GGA-PBEsol predicts that rhodium diarsenide (RhAs2) (space group P21/c, #14) has a lowest optical phonon at the zone centre (negative if imaginary) of 98.57 cm⁻¹, a mean linear thermal expansion coefficient at 300 K of 6.684 10⁻⁶/K, a mean Grüneisen parameter at 300 K of 1.368, a heat capacity at constant pressure at 300 K of 69.33 J/(mol K) and an entropy at 298.15 K of 83.58 J/(mol K).

PBEsol+DMFT gives Nb2InC (space group R-3m) (on the lattice of Zr2InC) an electronic heat capacity coefficient γ of 8.156 mJ/(mol K²). Experimentally, unstrained Nb2InC (P63/mmc) has a Sommerfeld coefficient of 12.6 mJ/(mol K²) (polycrystal, low-temperature heat capacity).

r²SCAN gives the Sm-Pt-Sn compound SmPtSn (space group Pnma, #62) (remark: 4f levels left out) an energy above hull of 9 meV/atom, a states at Fermi level of 0.48 per eV per atom, an unenhanced Sommerfeld coefficient of 3.39 mJ/(mol K²), a density of 11.37 g/cm³ and a formation energy with spin-orbit coupling of -1.146 eV/atom.

r²SCAN predicts that BaPd2Cu3 (space group P6/mmm) has an energy above hull of 88 meV/atom, a cohesive energy of 3.89 eV/atom, a states at Fermi level of 0.29 per eV per atom, an unenhanced Sommerfeld coefficient of 4.08 mJ/(mol K²) and a density of 8.48 g/cm³.

r²SCAN predicts that the Pd-Ag compound Pd4Ag3 (space group I4/mmm, #139) has an energy above hull of 19 meV/atom, a cohesive energy of 3.62 eV/atom, a states at Fermi level of 0.56 per eV per atom, an unenhanced Sommerfeld coefficient of 9.31 mJ/(mol K²) and a density of 11.22 g/cm³.

r²SCAN gives the Mn-Co-Zn-Ga compound MnCoZnGa (space group I-42m, #121) an energy above hull of 77 meV/atom, a cohesive energy of 3.19 eV/atom, a states at Fermi level of 0.35 per eV per atom, an unenhanced Sommerfeld coefficient of 3.32 mJ/(mol K²) and a density of 8.05 g/cm³.

r²SCAN predicts that the Ca-Pd-Zn-Ga compound Ca2Pd2ZnGa (space group Ibam, #72) has an energy above hull of 83 meV/atom, a cohesive energy of 3.41 eV/atom, a states at Fermi level of 0.49 per eV per atom, an unenhanced Sommerfeld coefficient of 6.96 mJ/(mol K²) and a density of 5.61 g/cm³.

r²SCAN gives calcium copper germanide (Ca2CuGe6) (space group Amm2, #38) an energy above hull of 113 meV/atom, a cohesive energy of 3.76 eV/atom, a states at Fermi level of 0.33 per eV per atom, an unenhanced Sommerfeld coefficient of 7.02 mJ/(mol K²) and a density of 5.25 g/cm³.

PBEsol+DMFT gives HfZrCoNi (space group Amm2) an electronic heat capacity coefficient γ of 8.372 mJ/(mol K²).

PBEsol+DMFT gives ordered TaW0.5Mo0.5C2 (space group Pmm2, #25) an electronic heat capacity coefficient γ of 5.256 mJ/(mol K²).

PBEsol+DMFT gives CV2 (space group P-3m1, #164) an electronic heat capacity coefficient γ of 3.111 mJ/(mol K²). In experiments on VC0.5 (alloy, orthorhombic, Pbcn), the Sommerfeld coefficient is 2.27 mJ/(mol K²).

r²SCAN gives the V-Pd-Pt compound VPd2Pt (space group P21/m, #11) an energy above hull of 50 meV/atom, a cohesive energy of 4.98 eV/atom, a states at Fermi level of 0.70 per eV per atom, an unenhanced Sommerfeld coefficient of 6.60 mJ/(mol K²), a density of 12.91 g/cm³ and a formation energy with spin-orbit coupling of -0.334 eV/atom.

r2SCAN+U predicts that Na2Ni(SeO4)2·2H2O (space group P-1) has an isochoric heat capacity (50 K) of 57 J/(mol K), an isochoric heat capacity (100 K) of 141 J/(mol K), an isochoric heat capacity (200 K) of 245 J/(mol K), an isochoric heat capacity (298 K) of 306 J/(mol K), an isochoric heat capacity (600 K) of 388 J/(mol K) and an isochoric heat capacity (1000 K) of 424 J/(mol K).

r2SCAN, quasi-harmonic to first order, at constant pressure, with the electrons' part, if any predicts that α-Al4SiC4 has a heat capacity at constant pressure at 300 K by r2SCAN of 144.9 J/(mol K).

r²SCAN predicts that the Co-Zn compound Co2Zn (space group Cmcm, #63) has an energy above hull of 86 meV/atom, a cohesive energy of 3.59 eV/atom, a states at Fermi level of 0.66 per eV per atom, an unenhanced Sommerfeld coefficient of 4.65 mJ/(mol K²) and a density of 8.67 g/cm³.

r²SCAN predicts that the Ta-Nb-Pd compound Ta5Nb6Pd (space group Immm, #71) has an energy above hull of 37 meV/atom, a cohesive energy of 6.92 eV/atom, a states at Fermi level of 0.97 per eV per atom, an unenhanced Sommerfeld coefficient of 27.4 mJ/(mol K²), a density of 12.24 g/cm³ and a formation energy with spin-orbit coupling of -0.048 eV/atom.